First-principles data

r²SCAN predicts that intermetallic Sc₂Cu₂Zn (space group #71) has a density of states at the Fermi level of 0.76 per eV per atom.

r2SCAN+rVV10 with dielectric-dependent hybrid r2SCAN band edges predicts that F4̄3m BeTe(110) grown on P4̄m2 Si₃Ge(112) [diamond structure (110)] (remark: not checked against measurements) has a hole barrier from BeTe into Si₃Ge of -0.75 eV and an electron barrier from Si₃Ge into BeTe of 1.17 eV.

r²SCAN gives Sc3Fe7B2 (space group R-3m) a reflectivity at 450 nm of 52 %, a reflectivity at 550 nm of 54 %, a reflectivity at 633 nm of 58 % and a reflectivity at 650 nm of 59 %.

r2SCAN+rVV10 predicts that CsTlPdCl₄ (cesium thallium palladium chloride) (space group #47) has an average volume of cesium atoms by Bader partitioning of 36.1 Å3, an average volume of thallium atoms by Bader partitioning of 30.8 Å3, an average volume of palladium atoms by Bader partitioning of 22.1 Å3 and an average volume of chlorine atoms by Bader partitioning of 30.1 Å3.